crystal  symmetry  case  functional  result
S5SnTb2  Pbam  -  r2SCAN shifted to the HSE06 gap  refractive index at long wavelengths 2.89; electronic permittivity 8.36; refractive index at 589 nm 3.24; birefringence at long wavelengths 0.103; birefringence at 589 nm 0.213; onset of direct absorption at 1 per μm 1.48 eV
Ga2S3  R-3m  (0001) surface, ending in S over Ga  r2SCAN+rVV10  outer atoms move out from slab middle (S) 0.00 Å